DFT results

Calculations on SrCa₃Pb₂Sn₂O₁₂ [P1] with r2SCAN yield a conventional cell volume of 265.6 Å³ and a number of atoms in the cell of 20.
Calculations on Na₃VO₄ [I4̄2m] with PET-MAD-S 1.6 (machine-learned potential) yield a conventional cell volume (Z = 2) of 235.3 Å³.
With SOGGA11, we obtain for hexagonal GaN a conventional cell volume (Z = 2) of 45.57 Å³ and a volume per atom of 11.39 Å³.
Calculations on MgTi₆N₈ [Fm3̄m] with r2SCAN yield a conventional cell volume of 586.8 Å³, a number of atoms in the cell of 60 and a volume per atom of 9.780 Å³.
Calculations on RbGeBr₂Cl [P4/mmm] with r2SCAN+rVV10 yield a conventional cell volume (Z = 1) of 154.4 Å³ and a volume per atom of 30.89 Å³.
With LDA, we obtain for TiReFeRh [P4mm] a conventional cell volume (4 atoms) of 52.53 Å³ and a volume per atom of 13.13 Å³.
With r2SCAN, we obtain for Ni₃V₂Se₈ [Pbam] a conventional cell volume (Z = 2) of 522.6 Å³ and a volume per atom of 20.10 Å³.
With MACE-MPA-0 (machine-learned potential), we obtain for ZrSi₃O₈ [Immm] a conventional cell volume of 224.0 Å³ and a number of atoms in the cell of 24.
With optB88-vdW, we obtain for Ruddlesden-Popper Ba₂SnO₄ [I4/mmm] a conventional cell volume (Z = 2) of 241.4 Å³.
Calculations on Zr2SSe2Te [Cm] with r2SCAN+D3(BJ)-ATM yield a conventional cell volume of 323.1 Å³ and a number of formula units Z of 2.
With PBEsol, we obtain for rhodochrosite (MnCO₃) (remark: not the ground state) a conventional cell volume (hexagonal axes) of 303.3 Å³ and a number of atoms in the cell of 30.
With HSE06, we obtain for Hf₂Rh [P3̄m1] a conventional cell volume (Z = 2) of 110.7 Å³ and a volume per atom of 18.45 Å³.
With MACE-MPA-0 (machine-learned potential), we obtain for NaMnSi₂O₆ [C2/c] a conventional cell volume (Z = 4) of 442.5 Å³ and a volume per atom of 11.06 Å³.
Calculations on K₂MoO₂S₂ [C2/m] with PBE yield a conventional cell volume (Z = 4) of 699.2 Å³.
Calculations on Li₂ZnSnS₄ [I4̄2m] with PET-OMAD-S (machine-learned potential) yield a conventional cell volume of 331.7 Å³, a number of atoms in the cell of 16 and a volume per atom of 20.73 Å³.
With HSEsol, we obtain for LaZrBi [P4/nmm] a conventional cell volume (6 atoms) of 170.6 Å³ and a volume per atom of 28.43 Å³.